DFT results

Task: estimate the hybrid DFT (HSE06) result for gamma-copper(I) iodide in #216.
Answer: hole density-of-states effective mass (HSE06) 0.99 m_e, hole Fermi surface complexity factor (HSE06) 2.0, HSE06 hole effective mass along the lightest direction 0.62 m_e, HSE06 hole effective mass along the heaviest direction 0.62 m_e, minimum vertical separation between the two highest valence bands near the VBM (HSE06) 0.00 eV and assured hole complexity factor calculated with the HSE06 hybrid functional 2.0

Task: estimate the HSE06 with spin-orbit coupling where it matters, at 300 K result for BaTi4O9 (barium tetratitanate) in #59.
Answer: hole density-of-states effective mass (HSE06) 8.14 m_e

Task: estimate the HSE06 with spin-orbit coupling where it matters, at 300 K result for chalcopyrite CuBSe2 in #122.
Answer: hole density-of-states effective mass (HSE06) 0.52 m_e

Q: What does HSE06 with spin-orbit coupling where it matters, at 300 K give for Ag2MgGeO4 in #7 (carriers: holes)?
A: The hole density-of-states effective mass (HSE06) is 8.35 m_e.